Simulation summary

- SnZrHfSe6 (P3m1): r2SCAN+D3(BJ) unit-cell volume (9 atoms) 231.0 Å³
- Li4HgN2 (R-3m): vdW-DF2 unit-cell volume (hexagonal axes) 245.6 Å³, number of formula units Z 3, volume per atom 11.70 Å³
- Cs2NiO3 (Cmc21): r2SCAN+rVV10 unit-cell volume (24 atoms) 526.3 Å³
- Ga6SeS5 (Cm): PET-OMat-S+D3(BJ) (machine-learned potential) unit-cell volume 529.2 Å³, number of atoms in the cell 24
- BiLu2Te (C2/m): DFT (PBEsol) unit-cell volume (8 atoms) 221.0 Å³, volume per atom 27.63 Å³
- Os6ReV (P-6m2): DFT (PBEsol) unit-cell volume (Z = 1) 110.8 Å³
- SrCuSbOSe2 (P21/m): r2SCAN+rVV10 unit-cell volume 249.6 Å³, number of atoms in the cell 12
- Cd2Pb3Se5 (R-3m): DFT (r2SCAN) unit-cell volume (hexagonal axes, 30 atoms) 801.9 Å³
- Ag2ZnSiTe4 (I-4): HSE06+D3 unit-cell volume 455.2 Å³, number of atoms in the cell 16
- InMgS2I (P2/m): DFT (PBEsol) unit-cell volume 130.9 Å³, number of atoms in the cell 5
- BeCl2 (P21/c): r2SCAN+rVV10 unit-cell volume 247.0 Å³, number of formula units Z 4, volume per atom 20.58 Å³
- W3N5 (C2): DFT (r2SCAN) unit-cell volume (Z = 4) 440.3 Å³
- CdNaSi (P4/nmm): DFT (PBEsol) unit-cell volume (Z = 2) 134.8 Å³
- SnCuAu2 (P-6m2): DFT (PBEsol) unit-cell volume (Z = 1) 77.86 Å³
- IrGe (Pnma): hybrid DFT (HSE06) unit-cell volume 123.2 Å³, number of atoms in the cell 8
- Zn2CdS3 (Cmc2_1): r2SCAN+rVV10 unit-cell volume (Z = 4) 506.8 Å³